Calculated properties

At the r2SCAN level, Tc2Mg5 (I4/mmm) shows a M_tot of 0.00 μB per formula unit.
At the r2SCAN+U+rVV10 level, MoO5P (P4/n) (remark: the magnetic order is undecided) shows a M_tot of 1.00 μB per formula unit.
According to r2SCAN, Na3Cu7S7 (P-6m2) has a M_tot of 0.00 μB per formula unit.
At the r2SCAN level, KCaAs (P4/nmm) shows a M_tot of 0.00 μB per formula unit.
According to r2SCAN, Fe5La2B4 (Fmmm) has a M_tot of 5.11 μB per formula unit.
According to r2SCAN, TaCuNa2Se4 (P-42m) has a M_tot of 0.00 μB per formula unit.
At the r2SCAN+rVV10 level, B3PS2 (R3m) shows a M_tot of 0.00 μB per formula unit.
At the r2SCAN+rVV10 level, Al2AgCl7 (Cc) shows a M_tot of 0.00 μB per formula unit.
According to HSEsol, TiZnNd2O6 (P4/mmm) (remark: another spin order may be lower) has a M_tot of 6.0 μB per formula unit.
According to r2SCAN, Pu2ZnCa3N6 (C2/m) has a M_tot of 0.00 μB per formula unit.
At the PBEsol level, VCuRb2Cl6 (P-3m1) shows a M_tot of 2.0 μB per formula unit.
According to r2SCAN, Zr5O3 (C2/m) has a M_tot of 0.00 μB per formula unit.
According to r2SCAN+U+rVV10, VK2Cl6 (Immm) has a M_tot of 1.00 μB per formula unit.
At the r2SCAN+rVV10 level, V2O2F (C2/m) shows a M_tot of 0.00 μB per formula unit.
According to r2SCAN, PtCu2Li3O6 (C2/m) has a M_tot of 3.0 μB per formula unit.
According to PBEsol, Fe6CoPdNi2 (P4mm) (remark: another spin order may be lower) has a M_tot of 18.91 μB per formula unit.